DFT results

When Pd3HfMg2 (Cmmm) is calculated with r²SCAN, the reflectance (450 nm) is 39 %, the reflectance (550 nm) is 50 %, the reflectance (633 nm) is 60 % and the reflectance (650 nm) is 63 %.
When Ca2GaSi2 (C2/m) is calculated with r²SCAN, the reflectance (450 nm) is 44 %, the reflectance (550 nm) is 41 %, the reflectance (633 nm) is 37 % and the reflectance (650 nm) is 36 %.
We ran r²SCAN on Tl5Y3 (Cmcm) and found that its reflectance (450 nm) is 57 %, its reflectance (550 nm) is 59 %, its reflectance (633 nm) is 61 % and its reflectance (650 nm) is 61 %.
When Sc4MgPdAl2 (R-3m) is calculated with r²SCAN, the reflectance (450 nm) is 50 %, the reflectance (550 nm) is 53 %, the reflectance (633 nm) is 55 % and the reflectance (650 nm) is 55 %.
When W2Ba2N5 (C2/m) is calculated with r²SCAN, the reflectance (450 nm) is 28 %, the reflectance (550 nm) is 26 %, the reflectance (633 nm) is 27 % and the reflectance (650 nm) is 27 %.
When GaRhCoV (F-43m) is calculated with r²SCAN, the reflectance (450 nm) is 59 %, the reflectance (550 nm) is 61 %, the reflectance (633 nm) is 53 % and the reflectance (650 nm) is 52 %.
We ran r²SCAN on Sc3RuPd2 (P4/mmm) and found that its reflectance (450 nm) is 38 %, its reflectance (550 nm) is 41 %, its reflectance (633 nm) is 53 % and its reflectance (650 nm) is 55 %.
When RhS4 (P21/c) is calculated with r2SCAN+rVV10, the reflectance (450 nm) is 35 %, the reflectance (550 nm) is 35 %, the reflectance (633 nm) is 40 % and the reflectance (650 nm) is 40 %.
When TcVSe4 (Cm) is calculated with r2SCAN+rVV10, the reflectance (450 nm) is 44 %, the reflectance (550 nm) is 40 %, the reflectance (633 nm) is 36 % and the reflectance (650 nm) is 37 %.
When AlGaSc (Pnma) is calculated with r²SCAN, the reflectance (450 nm) is 52 %, the reflectance (550 nm) is 51 %, the reflectance (633 nm) is 53 % and the reflectance (650 nm) is 54 %.
When Zr2Sb (I4/mmm) is calculated with r²SCAN, the reflectance (450 nm) is 40 %, the reflectance (550 nm) is 47 %, the reflectance (633 nm) is 54 % and the reflectance (650 nm) is 55 %.
When SnFe8 (I4/mmm) is calculated with r²SCAN, the reflectance (450 nm) is 51 %, the reflectance (550 nm) is 55 %, the reflectance (633 nm) is 57 % and the reflectance (650 nm) is 57 %.
When HfNiPdSn (F-43m) is calculated with r²SCAN, the reflectance (450 nm) is 43 %, the reflectance (550 nm) is 44 %, the reflectance (633 nm) is 51 % and the reflectance (650 nm) is 50 %.
When AuAgCa4N2 (Amm2) is calculated with r²SCAN, the reflectance (450 nm) is 46 %, the reflectance (550 nm) is 44 %, the reflectance (633 nm) is 43 % and the reflectance (650 nm) is 44 %.
When ZnAg2Pd3 (Cmmm) is calculated with r²SCAN, the reflectance (450 nm) is 55 %, the reflectance (550 nm) is 60 %, the reflectance (633 nm) is 61 % and the reflectance (650 nm) is 61 %.
We ran r²SCAN on GaAgAu2 (P4/mmm) and found that its reflectance (450 nm) is 72 %, its reflectance (550 nm) is 74 %, its reflectance (633 nm) is 75 % and its reflectance (650 nm) is 76 %.